1. rhombohedral Li3Ti4O8 (R-3m, No. 166): DFT (r2SCAN) chroma √(a*² + b*²) 43, CIELAB L* 46, red–green coordinate a* 38, b* 21, solar absorptivity of a planar surface 70 %